Simulation summary

GGA-PBEsol run on VIr3In2 (P4/mmm) finished: cell volume V = 92.99 Å³, number of formula units Z = 1
r²SCAN run on indium gallium antimonide (InGaSb2) (Cm, monoclinic) finished: cell volume V = 766.4 Å³, number of formula units Z = 6, volume per atom = 31.93 Å³
GGA-PBEsol run on LiNi2Sn (Fm-3m) finished: cell volume V = 207.2 Å³, number of formula units Z = 4, volume per atom = 12.95 Å³
r²SCAN run on intermetallic Mn2RuRh (Fm-3m, cubic) finished: cell volume V = 218.1 Å³, number of formula units Z = 4
GGA-PBEsol run on intermetallic LaCuIn3 (Fmm2, orthorhombic) finished: cell volume V (20 atoms) = 464.2 Å³, volume per atom = 23.21 Å³
GGA-PBEsol run on intermetallic CuInSn (F-43m, cubic) finished: cell volume V = 252.1 Å³, number of formula units Z = 4
GFN1-xTB (tight binding) run on Mo4S6SeTe (Pm, monoclinic) (remark: doubtful: it relaxed to a cell whose proportions differ from the given one's by over 8%) finished: cell volume V = 220.1 Å³, number of atoms in the cell = 12, volume per atom = 18.34 Å³
r²SCAN run on RbK3(NO3)4 (R32, rhombohedral) finished: cell volume V (hexagonal axes) = 1076 Å³, number of formula units Z = 3, volume per atom = 17.94 Å³
HSE run on calcium magnesium cadmium phosphide (CaMgCdP2) (P3m1, trigonal) finished: cell volume V = 109.8 Å³, number of formula units Z = 1
EAM (force field) run on intermetallic TiNi5 (F-43m, cubic) finished: cell volume V (Z = 4) = 292.6 Å³
r2SCAN+rVV10 run on NaSCN (Pnma, orthorhombic) finished: cell volume V = 289.9 Å³, number of atoms in the cell = 16
HSE run on CaO2 (C2/c) finished: cell volume V = 148.7 Å³, number of formula units Z = 4
r2SCAN+rVV10 run on intermetallic Y5Pb3 (P63/mcm, hexagonal) finished: cell volume V = 464.5 Å³, number of formula units Z = 2
PET-OMat-S (machine-learned potential) run on ZnGa2SeTe3 (P1, triclinic) finished: cell volume V (7 atoms) = 210.4 Å³
r2SCAN+rVV10 run on lead indium protactinium chloride (PbIn2PaCl8) (P2/m, monoclinic) finished: cell volume V = 379.2 Å³, number of atoms in the cell = 12
HSE06+D3 run on Ti13P2S27 (R3, rhombohedral) finished: cell volume V (hexagonal axes) = 2467 Å³, number of formula units Z = 3
GGA-PBE run on calcium iron oxide (CaFeO2) (Cmmm, orthorhombic) (remark: not the ground state) finished: cell volume V = 96.17 Å³, number of atoms in the cell = 8, volume per atom = 12.02 Å³
MACE-MPA-0 (machine-learned potential) run on EuS (Fm-3m) finished: cell volume V = 201.0 Å³, number of atoms in the cell = 8
GGA-PBEsol run on Hg3Se2S (Imm2) finished: cell volume V = 331.4 Å³, number of formula units Z = 2
PET-OMat-S (machine-learned potential) run on platinum copper silicide (Pt3CuSi6) (R-3m, rhombohedral) finished: cell volume V (hexagonal axes, 30 atoms) = 480.6 Å³, volume per atom = 16.02 Å³
r²SCAN run on HfZr3CN3 (Pm-3m, cubic) finished: cell volume V (Z = 1) = 97.44 Å³, volume per atom = 12.18 Å³
r²SCAN run on intermetallic La2Ir (I4/m, tetragonal) finished: cell volume V = 928.3 Å³, number of atoms in the cell = 24
HSE run on magnesium gallium silicide (Mg2GaSi) (C2, monoclinic) finished: cell volume V (8 atoms) = 154.9 Å³, volume per atom = 19.36 Å³
r2SCAN+rVV10 run on thallium cadmium chloride (Tl3CdCl5) (I4/mcm, tetragonal) finished: cell volume V (Z = 4) = 1011 Å³